Simulation summary

| Formula | Symmetry | Theory | Remark | Result |
|---|---|---|---|---|
| Ga3Ir4Mn | Fd-3m | r²SCAN | - | volume of the unit cell 1774 Å³; number of formula units Z 16; volume per atom 13.86 Å³ |
| Al2Ga3P6Tl | P3m1 | HSE | - | conventional cell volume (Z = 1) 256.7 Å³ |
| Pt5W | P-62m | GGA-PBEsol | - | cell volume V 90.23 Å³; number of atoms in the cell 6 |
| CdMgSSe | Pmn21 | GGA-PBEsol | - | unit cell volume 202.6 Å³; number of formula units Z 2 |
| ScIrFeB2 | I-4m2 | HSE | - | unit cell volume 115.3 Å³; number of formula units Z 2 |
| AsCuK2 | Cmcm | HSE | - | unit cell volume 454.7 Å³; number of atoms in the cell 16 |
| NbRuCoTi | F-43m | MS-PBEl | not the ground state | unit cell volume 234.6 Å³; number of formula units Z 4; volume per atom 14.66 Å³ |
| B2 RhAl | Pm-3m | TPSS | - | unit cell volume 26.66 Å³; number of atoms in the cell 2 |